First-principles data

At the PBEsol+DMFT at 600 K with U = 7.8 eV, paramagnetic level, Cu5Li2Si4O14 (P-1) (u: 7.8, double counting: following, bands: pbesol, kelvin: 600) shows a largest screened local moment along one axis from paramagnetic DMFT of 0.85 Bohr magnetons and a highest DMFT-calculated instantaneous local moment along the quantization axis of 0.94 Bohr magnetons.